We ran r²SCAN+rVV10 on monoclinic Ba2CeMg2Bi4 [C2/m, No. 12] and found that its Bader volume averaged over Ba sites is 30.3 Å³, its Bader volume averaged over Ce sites is 24.5 Å³, its Bader volume averaged over Mg sites is 8.3 Å³ and its Bader volume averaged over Bi sites is 52.5 Å³.
We ran r²SCAN on monoclinic Ca2Pd2Zn [C2/c, No. 15] and found that its Bader volume averaged over Ca sites is 14.7 Å³, its Bader volume averaged over Pd sites is 27.9 Å³ and its Bader volume averaged over Zn sites is 21.4 Å³.
When tetragonal Ni15Zn4Sn [P4/mmm, No. 123] is calculated with r²SCAN, the Bader volume averaged over Ni sites is 11.4 Å³, the Bader volume averaged over Zn sites is 10.5 Å³ and the Bader volume averaged over Sn sites is 14.4 Å³.
We ran r²SCAN on orthorhombic Sc5Hf [Amm2, No. 38] and found that its Bader volume averaged over Sc sites is 19.5 Å³ and its Bader volume averaged over Hf sites is 44.1 Å³.
We ran r²SCAN on monoclinic Nb5S2 [C2/c, No. 15] and found that its Bader volume averaged over Nb sites is 16.3 Å³ and its Bader volume averaged over S sites is 16.7 Å³.
When tetragonal MgZrCo2 [P4/mmm, No. 123] is calculated with r²SCAN, the Bader volume averaged over Mg sites is 5.8 Å³, the Bader volume averaged over Zr sites is 14.0 Å³ and the Bader volume averaged over Co sites is 21.1 Å³.
When SrPd12P6 [R-3m] is calculated with r²SCAN, the Bader volume averaged over Sr sites is 21.1 Å³, the Bader volume averaged over Pd sites is 16.7 Å³ and the Bader volume averaged over P sites is 14.6 Å³.
When La2Pd3AlGe4 [P-4m2] is calculated with r²SCAN, the Bader volume averaged over La sites is 21.7 Å³, the Bader volume averaged over Pd sites is 20.6 Å³, the Bader volume averaged over Al sites is 10.2 Å³ and the Bader volume averaged over Ge sites is 20.2 Å³.
We ran r²SCAN+rVV10 on orthorhombic KTl2TaS4 [Pmn21, No. 31] and found that its Bader volume averaged over K sites is 22.6 Å³, its Bader volume averaged over Tl sites is 32.7 Å³, its Bader volume averaged over Ta sites is 15.0 Å³ and its Bader volume averaged over S sites is 36.2 Å³.
We ran r²SCAN on tetragonal Nb2Ni2Ru [P4/mbm, No. 127] and found that its Bader volume averaged over Nb sites is 12.9 Å³, its Bader volume averaged over Ni sites is 13.1 Å³ and its Bader volume averaged over Ru sites is 18.3 Å³.
We ran r²SCAN+U on trigonal KBaUCl6 [P-31c, No. 163] and found that its Bader volume averaged over K sites is 22.9 Å³, its Bader volume averaged over Ba sites is 28.4 Å³, its Bader volume averaged over U sites is 21.9 Å³ and its Bader volume averaged over Cl sites is 38.5 Å³.
We ran r²SCAN on tetragonal SrPdP [I41md, No. 109] and found that its Bader volume averaged over Sr sites is 18.0 Å³, its Bader volume averaged over Pd sites is 23.0 Å³ and its Bader volume averaged over P sites is 24.1 Å³.
When tetragonal VRh2Zn [P4/mmm, No. 123] is calculated with r²SCAN, the Bader volume averaged over V sites is 9.4 Å³, the Bader volume averaged over Rh sites is 16.9 Å³ and the Bader volume averaged over Zn sites is 10.8 Å³.
We ran r²SCAN+rVV10 on Li2BaGeTeSe3 [Cm] and found that its Bader volume averaged over Li sites is 4.3 Å³, its Bader volume averaged over Ba sites is 27.6 Å³, its Bader volume averaged over Ge sites is 15.9 Å³, its Bader volume averaged over Te sites is 47.0 Å³ and its Bader volume averaged over Se sites is 38.8 Å³.
We ran r²SCAN on monoclinic La2AuAl [P21/m, No. 11] and found that its Bader volume averaged over La sites is 27.0 Å³, its Bader volume averaged over Au sites is 36.3 Å³ and its Bader volume averaged over Al sites is 24.0 Å³.
When triclinic Mg2Co3O8 [P-1, No. 2] is calculated with r²SCAN+U, the Bader volume averaged over Mg sites is 5.0 Å³, the Bader volume averaged over Co sites is 6.5 Å³ and the Bader volume averaged over O sites is 12.0 Å³.